Computed values

compound	space group	system	functional	remark	result
CaGa2(SeO3)4	P-1	-	r²SCAN	-	stiffness coefficient c45 8.0 GPa; stiffness coefficient c46 -0.8 GPa; stiffness coefficient c56 6.1 GPa
CaYAu3	Cmcm, #63	-	r²SCAN	-	EFG V_zz (Ca) 0.07 ×10²¹ V/m²; EFG asymmetry parameter η at the Ca site 0.45; Ca quadrupolar coupling magnitude 0.070 MHz; highest Ca NQR frequency 0.015 MHz; EFG V_zz (Y) 2.86 ×10²¹ V/m²; EFG asymmetry parameter η at the Y site 0.21
Rb2AmCl5	Pnma, #62	-	r²SCAN+rVV10	-	ΔE_f -2.42 eV atom⁻¹
La4SbP2Se	P2/m, #10	-	MACE-MPA-0 (machine-learned potential)	-	ΔE_f -1.65 eV atom⁻¹
SbAl4PAs4	R3m, #160	-	r²SCAN	-	density of states within about 0.2 eV of the Fermi energy 0.307 states/eV per atom
CrRuIr4	C2/m, #12	-	r²SCAN	-	plasma energy ħω_p 5.07 eV; √⟨v_F²⟩ 3.98 ×10⁵ m/s; figure of merit ρ_0λ 8.53 ×10⁻¹⁶ Ω m²; minimum plasma frequency 4.40 eV; highest plasma frequency ω_p in any direction 6.04 eV; ρλ product along the best axis 6.49 ×10⁻¹⁶ Ω m²
Ag4AuSnSb2	P-4m2, #115	-	PET-MAD-S 1.6 (machine-learned potential)	-	cell volume per atom 20.7 Å3/atom
PrCr2Si2C	P4/mmm, #123	-	r²SCAN	-	EFG V_zz (Cr) -4.88 ×10²¹ V/m²; EFG asymmetry parameter η at the Cr site 0.40; Cr quadrupolar coupling magnitude 17.7 MHz; highest Cr NQR frequency 9.08 MHz; EFG V_zz (Si) 2.11 ×10²¹ V/m²; EFG asymmetry parameter η at the Si site 0.00
CaPbInCl5	C2/c, #15	-	r²SCAN+rVV10	-	ΔE_hull 99 meV/atom; cohesion energy 3.57 eV atom⁻¹; theoretical density 3.49 g cm⁻³; DFT+SOC formation energy -1.716 eV atom⁻¹
Pb4CGe3	P-4m2, #115	(001) in-plane biaxial strain of -1.5%	HSEsol	-	density of states within about 0.2 eV of the Fermi energy 0.188 states/eV per atom; elastic strain energy 3.233 meV/atom; mean in-plane normal stress in the tension-positive convention -1.302 GPa
hexagonal magnesium(0001)/monoclinic CuAl(11-2) interface, coincidence cell 2	-	-	r²SCAN+rVV10	-	work of interfacial separation 1.86 J/m2; shortest distance across the interface 2.50 Å; CPD -0.516 eV
HfMoSb4	Cm, #8	-	r²SCAN	-	theoretical density 9.12 g cm⁻³; E_compound − E_competing phases -5 meV/atom; cohesion energy 3.93 eV atom⁻¹; density of states at the Fermi level 0.07 per eV per atom
C5H4MgN2O5	P21	-	r²SCAN+rVV10	-	modulus of rigidity 16.3 GPa; E 42.9 GPa; Poisson ratio 0.31; theoretical density 1.97 g cm⁻³; incompressibility K 35.3 GPa; universal anisotropy index A^U 2.6
MgInAlTe4	I-4	-	DFT-LDA	without LO-TO splitting	maximum zone-center phonon frequency (no LO-TO splitting) 332 cm-1
NiSi2 (nickel disilicide)	Fm-3m, #225	-	GGA-PBEsol	-	C44 75.66 GPa; VRH Poisson's ratio 0.351; longitudinal acoustic velocity (polycrystalline average) 6.837 km s⁻¹; polycrystalline transverse sound velocity 3.273 km s⁻¹; Debye temperature from elastic constants 465.4 K
Y2IrAu3Al4	P-4m2	-	r²SCAN	-	cell volume per atom 18.9 Å3/atom